Calculated properties

| formula | symmetry | functional | result |
|---|---|---|---|
| tripotassium antimonide (K₃Sb) | #194 | PBEsol | unit cell volume 335.4 Å³; number of atoms in the cell 8 |
| potassium fluoride (KF) | #225 | PBEsol | volume of the unit cell (8 atoms) 149.5 Å³ |
| Nb4WMo5 | P4/mmm | SevenNet-0 (machine-learned potential) | unit cell volume 168.6 Å³; number of formula units Z 1 |
| Al1 In3 P4 | #215 | PBEsol | unit cell volume (8 atoms) 192.2 Å³; volume per atom 24.03 Å³ |
| Lu2 Pt1 | #62 | r2SCAN | cell volume 277.3 Å³; number of formula units Z 4 |
| As1 Au1 C2 Hf4 | #187 | r2SCAN | unit-cell volume 128.2 Å³; number of formula units Z 1 |
| yttrium dialuminide (YAl₂) | #141 | SOGGA | unit cell volume (Z = 4) 236.9 Å³; volume per atom 19.74 Å³ |
| Al1 Ir2 Mg1 | #123 | OFR2 | volume of the conventional unit cell (4 atoms) 55.27 Å³ |
| Ag2 Au1 S4 Ti1 Tl1 | #111 | MACE-MPA-0 (machine-learned potential) | conventional cell volume (Z = 1) 239.3 Å³; volume per atom 26.59 Å³ |
| C1 N2 Re7 | #187 | r2SCAN | volume of the unit cell (10 atoms) 117.7 Å³ |
| Cu1 O6 Sc3 | #12 | r2SCAN | conventional cell volume 228.0 Å³; number of formula units Z 2 |
| Pd1 Pt1 Ti2 | #123 | r2SCAN | unit cell volume 61.56 Å³; number of atoms in the cell 4 |
| Al2 Fe3 Si4 | #63 | revPBE+D3 | unit cell volume (Z = 4) 428.4 Å³ |
| Hf2 K1 O6 Sc1 | #123 | r2SCAN | volume of the conventional unit cell (10 atoms) 131.2 Å³ |
| ThRu2 | Fd-3m | r2SCAN | unit cell volume 445.7 Å³; number of formula units Z 8 |
| ErRu2IrB2 | Cmmm | r2SCAN | unit-cell volume 156.0 Å³; number of atoms in the cell 12 |